First-principles data

r²SCAN+U run on orthorhombic cesium calcium plutonium fluoride CsCaPuF6 (space group Imma) finished: plutonium site moment = 4.38 μ_B
DFT-HSE06 run on tetragonal SiSe2 (silicon(IV) selenide) (space group I-42d), B_Si center (remark: further charges may be stable) finished: (0/-) charge transition level above the VBM = 0.62 eV, (0/-) charge transition level below the CBM = 2.66 eV
DFT-r2SCAN run on monoclinic palladium gold selenide PdAuSe4 (space group C2/m) finished: Pd 4d orbital occupancy per atom = 8.8, mean energy of the filled palladium 4d states measured from the Fermi level = -3.98 eV, Au 5d orbital occupancy per atom = 9.3, mean energy of the filled gold 5d states measured from the Fermi level = -4.86 eV, Se 4p orbital occupancy per atom = 4.3, mean energy of the filled selenium 4p states measured from the Fermi level = -3.69 eV
DFT-r2SCAN run on monoclinic ordered Ba1.5Sr0.5MgSi2O7 (space group Cm) finished: ΔE_hull = 1 meV atom⁻¹, cohesive energy per atom = 6.13 eV per atom, ρ_calc = 4.12 g/cm3